DFT results

When tetragonal NiAu$_{2}$Zn$_{3}$ in P4/mmm is calculated with PBEsol, the formation energy is -0.2 eV/atom.
When monoclinic ZnV$_{3}$O(PO$_{4}$)$_{3}$ in P2$_{1}$/m is calculated with r²SCAN+U, the formation energy is -2.4 eV/atom.
When monoclinic Ca$_{8}$PdCu$_{2}$ in Cm is calculated with r²SCAN, the formation energy is -0.1 eV/atom.
We ran r²SCAN on orthorhombic LiCe$_{2}$PuS$_{5}$ in Cmc2$_{1}$ and found that its formation energy is -2.2 eV/atom.
We ran r²SCAN on Ca2Ni2Rh in Immm and found that its formation energy is -0.2 eV/atom.
We ran PBEsol+SOC on tetragonal Pb$_{4}$GeS$_{3}$Se$_{2}$ in I4mm (remark: doubtful: it includes the strain energy of another functional's geometry) and found that its formation energy is -0.4 eV/atom.
When Cd5BeS3Se3 in P3m1 is calculated with PBEsol+D3(BJ) (remark: doubtful: it includes the strain energy of another functional's geometry), the formation energy is -0.5 eV/atom.
When MnTaNb2S6 in P21 is calculated with r²SCAN+rVV10, the formation energy is -1.2 eV/atom.
When tetragonal Cr$_{3}$Mn$_{4}$ in I4/mmm is calculated with optPBE-vdW (remark: doubtful: it includes the strain energy of another functional's geometry), the formation energy is 0.1 eV/atom.
We ran r²SCAN on HfPd2Ag in P4/mmm and found that its formation energy is -0.6 eV/atom.
When ZnCdSn2O6 in R3 is calculated with MACE-MPA-0 (machine-learned potential), the formation energy is -1.6 eV/atom.
We ran r²SCAN on monoclinic Y$_{2}$Si$_{9}$B$_{36}$C in Cm and found that its formation energy is -0.2 eV/atom.
We ran MACE-MPA-0 (machine-learned potential) on monoclinic CsCdClBr$_{2}$ in P2$_{1}$/m and found that its formation energy is -1.5 eV/atom.
When monoclinic NiPdAs$_{6}$ in C2/m is calculated with r²SCAN, the formation energy is -0.2 eV/atom.
When orthorhombic Ti$_{2}$TaPt$_{5}$ in Ibam is calculated with r²SCAN, the formation energy is -0.9 eV/atom.
When tetragonal TaRu$_{2}$Al$_{2}$Ge in I4/mmm is calculated with LDA (remark: doubtful: it includes the strain energy of another functional's geometry), the formation energy is -0.5 eV/atom.